Computed values

Q: What does r2SCAN give for BaSrHf2O6 (space group Pmc21)?
A: The unit cell volume is 283.0 Å³, the number of formula units Z is 2 and the volume per atom is 14.15 Å³.

Task: estimate the PBEsol result for monoclinic Nb5 S2 Te2 (space group C2/m).
Answer: unit cell volume 333.5 Å³ and number of atoms in the cell 18

Task: estimate the r²SCAN+U+rVV10 result for trigonal Cl6 Ni1 Rb1 Ru1 (space group P312).
Answer: unit cell volume 241.3 Å³, number of formula units Z 1 and volume per atom 26.81 Å³

Task: estimate the r2SCAN result for ThNiSiH (space group P3m1).
Answer: unit cell volume 60.24 Å³ and number of formula units Z 1

Q: What does PBEsol give for trigonal As2 Ba2 Sr1 (space group P$\bar{3}$m1)?
A: The unit cell volume is 174.9 Å³, the number of formula units Z is 1 and the volume per atom is 34.97 Å³.

Q: What does r²SCAN+D3(BJ) give for monoclinic Se2 Si1 (space group C2/c)?
A: The unit cell volume (12 atoms) is 335.9 Å³.

Q: What does r2SCAN give for tetragonal Nb1 O8 Rb3 (space group I$\bar{4}$2m)?
A: The unit cell volume is 401.3 Å³ and the number of atoms in the cell is 24.

Q: What does r²SCAN+rVV10 give for MgCd2Se3 (space group Imm2)?
A: The unit cell volume is 330.7 Å³ and the number of atoms in the cell is 12.

Task: estimate the PBE result for orthorhombic Cd3 Se2 Te2 Zn1 (space group Cmm2).
Answer: unit cell volume 499.5 Å³ and number of formula units Z 2

Task: estimate the vdW-DF2 result for orthorhombic Ba1 O3 Sn2 (space group Cmcm).
Answer: unit cell volume (24 atoms) 548.2 Å³

Task: estimate the rMS-RPBEl result for monoclinic As2 In4 N1 Sb1 (space group Pm).
Answer: unit cell volume 213.2 Å³ and number of atoms in the cell 8

Q: What does rev-vdW-DF2 give for BaCuSn3 (space group I4mm)?
A: The unit cell volume is 280.7 Å³, the number of atoms in the cell is 10 and the volume per atom is 28.07 Å³.

Task: estimate the r2SCAN result for rhombohedral Ca1 Mg1 Se2 (space group R$\bar{3}$m).
Answer: unit cell volume (hexagonal axes) 278.6 Å³, number of atoms in the cell 12 and volume per atom 23.22 Å³

Q: What does r2SCAN give for cubic Ag2 Hf1 O6 Te1 (space group Fm$\bar{3}$m)?
A: The unit cell volume is 495.0 Å³ and the number of atoms in the cell is 40.

Q: What does PBEsol give for TaNb2C2 (space group P4/mbm)?
A: The unit cell volume (Z = 2) is 118.6 Å³.

Q: What does SCAN give for AgAlO2 (space group P63/mmc)?
A: The unit cell volume is 88.18 Å³ and the number of atoms in the cell is 8.

Task: estimate the mBEEF result for SrSbNO2 (space group Ima2).
Answer: unit cell volume (20 atoms) 265.5 Å³

Q: What does CHGNet 0.3.0 (machine-learned potential) give for monoclinic As3 Ga1 In6 Sb4 (space group Cm)?
A: The unit cell volume is 900.6 Å³, the number of atoms in the cell is 28 and the volume per atom is 32.16 Å³.

Q: What does HSE06 give for Cu4NiAl5 (space group P4/mmm)?
A: The unit cell volume is 128.9 Å³ and the number of atoms in the cell is 10.

Task: estimate the r2SCAN result for orthorhombic Co1 Ga4 Th1 (space group Cmcm).
Answer: unit cell volume (Z = 4) 423.4 Å³ and volume per atom 17.64 Å³

Task: estimate the PBEsol result for hexagonal Cl1 Na1 (space group P6$_{3}$/mmc).
Answer: unit cell volume (Z = 2) 107.5 Å³

Task: estimate the r2SCAN result for cubic Pd1 Sn2 (space group F$\bar{4}$3m).
Answer: unit cell volume 2165 Å³ and number of atoms in the cell 96

Q: What does MACE-MPA-0 (machine-learned potential) give for rhombohedral Br6 Ge2 K1 Tl1 (space group R3)?
A: The unit cell volume (hexagonal axes, Z = 3) is 1162 Å³ and the volume per atom is 38.73 Å³.

Q: What does rev-vdW-DF2 give for MgCdZn2O4 (space group P4mm)?
A: The unit cell volume (8 atoms) is 93.20 Å³.